Calculated properties

α-Mg3Bi2 by r2SCAN meta-GGA → net moment per formula unit 0.00 μB
Ge1 Mn1 O3 [Pnna] by r²SCAN+U → M_tot 0.00 μB per formula unit